vdW-DF2 gives InGaSSe2 [R3m] a bulk modulus of 27 GPa.

DFT-r2SCAN gives Ba2Zn4GeSi3 [P-4m2] a formation energy of -0.34 eV/atom.

r2SCAN, of the electrons alone, at long wavelengths predicts that BaZn2O3 [Cmc21] has a birefringence of 0.029 and a refractive index of 1.996.

DFT-r2SCAN predicts that SnNb2F11 [Ibam] has a log moment slope with log volume of 0.02 and a hydrostatic bulk modulus of 52.9 GPa.

r2SCAN+rVV10 with HSE06 band edges gives the GaSb(100)/Sr3As4(110) heterointerface a valence offset (film less substrate) of 0.780 eV and a conduction offset (film less substrate) of 0.264 eV.

r2SCAN with HSE06 band edges gives substitutional oxygen on the nitrogen site (ON) in antiperovskite Mg3BiN (under the most favorable growth conditions for the defect) (remark: further charges may be stable) a formation energy with Fermi level at valence band top (charge +1) of -0.03 eV and a formation energy with Fermi level at valence band top (charge 0) of 1.23 eV.

DFT-r2SCAN predicts that La2MgPd3As4 [P-4m2] has a quadrupole coupling size (Mg) of 0.276 MHz and a highest NQR line (Mg) of 0.083 MHz.

DFT-r2SCAN gives Pd3Cu5 [Cmmm] a mean Bader basin volume (Pd) of 15.5 Å³ and a mean Bader basin volume (Cu) of 11.3 Å³.

DFT-r2SCAN predicts that LuCo4B4 [P42/nmc] has an elastic constant (C11) of 443 GPa, an elastic constant (C12) of 162 GPa, an elastic constant (C13) of 119 GPa, an elastic constant (C33) of 495 GPa, an elastic constant (C44) of 73.0 GPa and an elastic constant (C66) of 151 GPa.

HSE03 gives Sc8AsP3Sb4 [I4/mmm] a density of states within about 0.4 eV of the Fermi level of 0.111 states/eV per atom.

DFT-r2SCAN predicts that VCr2Ni9 [P4/mmm] has a net magnetic moment of 0.45 μB/atom.

r2SCAN + spin-orbit coupling predicts that cristobalite-like germanium diselenide [I-42d] has a undoped Seebeck coefficient (a, 900 K) of -246 μV/K and a undoped Seebeck coefficient (c, 900 K) of -430 μV/K.

DFT-r2SCAN predicts that Ni2IrGe [P4/mmm] has a Curie temperature of 213 K, a mean field temperature of 278 K, a Curie Weiss temperature of 278 K and a magnon bandwidth of 628 meV.

SCAN predicts that ZrVAg [P4/nmm] (at a pressure of 7.5 GPa) has a density of states within about 0.2 eV of the Fermi level of 0.751 states/eV per atom.

DFT-r2SCAN predicts that HfCoRhAl [F-43m] has a plasma frequency of 3.55 eV, a rms Fermi velocity of 5.02 ×10⁵ m/s and a resistivity times mean free path of 20.0 ×10⁻¹⁶ Ω m².

DFT-r2SCAN gives Mg2Zn2As3 [C2/m] an energy above hull of 62 meV/atom, a cohesive energy of 2.58 eV/atom and a density of 4.91 g/cm³.

SCAN predicts that gallium ferrite [P63/mmc] (remark: doubtful: it includes the strain energy of another functional's geometry) has a formation energy of -1.80 eV/atom.

r2SCAN+U shifted to the HSE06 gap gives SrLaTiO4 [Aem2] a calculated onset above band gap of 0.40 eV, an onset of direct absorption at 10 per μm of 1.91 eV, a direct absorption at 589 nm of 28 per μm and an efficiency of an ideal solar cell 0.5 μm thick by direct absorption of 19.7 %.

DFT-r2SCAN gives yttrium oxyfluoride [P21/c] (calculated at 600 K) a lattice thermal conductivity (a) of 2.7 W/(m K), a lattice thermal conductivity (b) of 3.5 W/(m K) and a lattice thermal conductivity (c) of 4.6 W/(m K).

DFT-r2SCAN gives a randomly mixed alloy of CoAlGa (Ga fraction 0.5) [Pm-3m] a volume of 11.5 Å³/atom.

DFT-r2SCAN gives Ti6Sc2O [P-3m1] a lowest optical phonon at the zone centre (negative if imaginary) of 130.8 cm⁻¹.

r2SCAN+rVV10 predicts that C14H15N3O5S2 [P1] has a mean Bader charge (C) of 0.06 e, a mean Bader charge (H) of 0.20 e, a mean Bader charge (O) of -1.04 e, a mean Bader charge (N) of -0.76 e and a mean Bader charge (S) of 1.82 e.

PBEsol+D3(BJ) gives ordered Sn0.5Si0.125Ge0.375 [Cm] (+1% [001] uniaxial strain) a volume of 28.0 Å³/atom.

DFT-r2SCAN gives Ga7P4As3 [R3m] (remark: doubtful: two programs disagree under PBEsol) a lattice constant c of 67.21 Å.